Q: What does DFT (LDA) give for a (110) film of NbPt4Pd2 (about 11 Å thick (on the ordered crystal's own axes), with Au for the outermost Pd)?
A: The electronic density of states near the Fermi level (within about 0.2 eV) is 0.675 states/eV per atom.

Q: What does SCAN give for Sr2ZrAlO6 (space group Fm-3m, No. 225)?
A: The electronic density of states near the Fermi level (within about 0.2 eV) is 0.455 states/eV per atom.

Task: estimate the HSE03 result for BaSc2Y (space group P4/mmm).
Answer: electronic density of states near the Fermi level (within about 0.2 eV) 1.663 states/eV per atom and average Fermi velocity 1.882 10⁵ m/s

Task: estimate the DFT-r2SCAN result for palladium diarsenide (space group Pnnm, No. 58).
Answer: electronic density of states near the Fermi level (within about 0.2 eV) 0.284 states/eV per atom, directionally averaged bare plasma frequency 3.503 eV and orientation-averaged ρλ product 25.25 10⁻¹⁶ Ω m²

Task: estimate the optB86b-vdW result for Hf2Mn3Fe (space group R-3m) (+1% uniaxial strain along [0001]).
Answer: electronic density of states near the Fermi level (within about 0.2 eV) 0.979 states/eV per atom, spin polarization near the Fermi level -0.18 % and max. atomic spin moment ms 1.436 μ_B

Task: estimate the DFT-PBEsol result for Ti2Se (space group P6_3/mmc, No. 194).
Answer: electronic density of states near the Fermi level (within about 0.2 eV) 0.601 states/eV per atom, Voigt–Reuss–Hill shear modulus 71.87 GPa, E_VRH 180.3 GPa, second-order elastic constant C11 182.6 GPa, second-order elastic constant C12 72.01 GPa and second-order elastic constant C13 87.30 GPa

Task: estimate the r²SCAN-L result for ZnNbCu4 (space group F-43m) (on the lattice of MgNbCu4).
Answer: electronic density of states near the Fermi level (within about 0.2 eV) 0.879 states/eV per atom

Task: estimate the GAM result for Sr2Cu2HgO2Se2 (space group I4/mmm, No. 139).
Answer: electronic density of states near the Fermi level (within about 0.2 eV) 0.051 states/eV per atom

Q: What does DFT (LDA) give for RuRh2Pt (space group I4/mmm, No. 139)?
A: The electronic density of states near the Fermi level (within about 0.2 eV) is 1.134 states/eV per atom and the average Fermi velocity is 4.631 10⁵ m/s.

Task: estimate the SOGGA result for Hf4Si2CN (space group P-3m1, No. 164).
Answer: electronic density of states near the Fermi level (within about 0.2 eV) 0.317 states/eV per atom

Q: What does DFT-PBEsol give for Ni4TiGe3 (space group Im-3m)?
A: The electronic density of states near the Fermi level (within about 0.2 eV) is 0.716 states/eV per atom.

Q: What does SCAN give for Zr2Se3 (space group R-3, No. 148)?
A: The electronic density of states near the Fermi level (within about 0.2 eV) is 0.413 states/eV per atom.

Task: estimate the r²SCAN-L result for VMnIrNi (space group Pmmm, No. 47) (remark: doubtful).
Answer: electronic density of states near the Fermi level (within about 0.2 eV) 0.926 states/eV per atom, average Fermi velocity 2.933 10⁵ m/s, spin polarization near the Fermi level -13.64 % and max. atomic spin moment ms 2.952 μ_B

Q: What does DFT-HSE06 give for TaNbRu6 (space group P4/mmm)?
A: The electronic density of states near the Fermi level (within about 0.2 eV) is 0.838 states/eV per atom.

Q: What does DFT-r2SCAN give for Sr2PdGa3 (space group P-6m2)?
A: The electronic density of states near the Fermi level (within about 0.2 eV) is 0.638 states/eV per atom.

Task: estimate the DFT (LDA) result for the Pu2Rh2In (100) surface (space group P4/mbm, No. 127) (11.1 Å slab).
Answer: electronic density of states near the Fermi level (within about 0.2 eV) 3.151 states/eV per atom, spin polarization near the Fermi level 79.05 % and max. atomic spin moment ms 4.815 μ_B